Simulation summary

Calculations on the (010) surface of Ag2W2O7 (P-1) (ending in half a plane of O over O) with r2SCAN yield a surface energy of 0.30 J m-2. With r2SCAN, we obtain for Nb4AlC3 MAX phase(10-10) a surface energy of 2.11 J m-2. With r2SCAN, we obtain for orthorhombic CoRuP2(011) (Pmc21) (non-spin-polarized) a surface energy of 1.53 J m-2. With PBEsol, we obtain for the (10-11) surface of Ba3Pt8Tl (R3m) a surface energy of 1.16 J m-2. With r2SCAN, we obtain for orthorhombic LiMgCr6GaC3(100) (Ama2) a surface energy of 1.40 J m-2. With r2SCAN, we obtain for monoclinic ZnMnSi2O6(010) (P21/c) a surface energy of 0.86 J m-2. With r2SCAN, we obtain for monoclinic AgSn2Sb3(13-1) (Cc) a surface energy of 0.44 J m-2. With r2SCAN, we obtain for orthorhombic Bi3PtO7(010) (C2221) (top layer a half layer of O, then 2 Bi, a half layer of O and 4 O) a surface energy of 0.76 J m-2. Calculations on hexagonal LiTaO2(11-20) (P63/mmc) (5.8 Å thick layer) with SevenNet-0 (machine-learned potential) yield a surface energy of 1.49 J m-2. With r2SCAN, we obtain for orthorhombic YInS3(021) (Pnma) a surface energy of 0.65 J m-2. Calculations on tetragonal TaNbSn(110) (I4mm) (12.4 Å thick layer) with r2SCAN yield a surface energy of 1.69 J m-2. Calculations on tetragonal Mn5B3(105) (I4/mcm) with r2SCAN yield a surface energy of 2.55 J m-2. With r2SCAN, we obtain for rhombohedral Os4AlSi3(3-2-12) (R3) a surface energy of 2.68 J m-2. Calculations on the (110) surface of Tl2AlF5 (P4/mmm) with r²SCAN+rVV10 yield a surface energy of 0.26 J m-2. Calculations on the (111) surface of Ba2SnSb3 (Pm) with r²SCAN+rVV10 yield a surface energy of 0.43 J m-2. With r2SCAN, we obtain for arsenopyrite-type RhSb2(001) a surface energy of 0.94 J m-2. With PET-MAD-S 1.6 (machine-learned potential), we obtain for tetragonal Ag9Cu(110) (P4/m) (13.5 Å thick layer) a surface energy of 1.18 J m-2. Calculations on the (0001) surface of RuNb3S6 (P6322) (ending in half a plane of Ru over 3 S) with r2SCAN yield a surface energy of 0.92 J m-2. Calculations on the (100) surface of W2Mo2CH2 (Pbam) with r2SCAN yield a surface energy of 2.59 J m-2. Calculations on the (111) surface of Sc2OsRh (Fm-3m) with r²SCAN+rVV10 yield a surface energy of 2.42 J m-2. Calculations on cubic Ge3P4(211) (P-43m) with r2SCAN (remark: may be polar) yield a surface energy of 0.74 J m-2. Calculations on fluorite-type SrCl2(111) (Fm-3m) with r2SCAN yield a surface energy of 0.23 J m-2. Calculations on the (001) surface of Hg2Cd3SeS4 (I-4m2) with r²SCAN+rVV10 (remark: may be polar) yield a surface energy of 1.37 J m-2. Calculations on the (010) surface of Zn2BeO3 (Cmc21) with r2SCAN yield a surface energy of 1.21 J m-2. Calculations on the (2-1-16) surface of CaNiCo2O6 (R-3) (no spin) with r²SCAN+rVV10 yield a surface energy of 1.47 J m-2. With r²SCAN+rVV10, we obtain for monoclinic HfZr4O(10-1) (C2/c) a surface energy of 2.31 J m-2. With r²SCAN+rVV10, we obtain for the (100) surface of TlInF4 (P21/m) a surface energy of 0.28 J m-2. With PET-OMat-S (machine-learned potential), we obtain for the (100) surface of Sr2MgIn2 (P4/mbm) (7.9 Å film) a surface energy of 0.50 J m-2. Calculations on tetragonal YNi2B2C(112) (I4/mmm) (top layer B, then YNi2C) with r2SCAN yield a surface energy of 1.67 J m-2. With r2SCAN, we obtain for perovskite CdVO3(111) a surface energy of 0.89 J m-2. With r2SCAN, we obtain for monoclinic NaPt2Au3O6(130) (C2/m) (remark: may be polar) a surface energy of 1.03 J m-2. With r2SCAN, we obtain for cubic Ta2MoFe(211) (Fm-3m) a surface energy of 3.09 J m-2.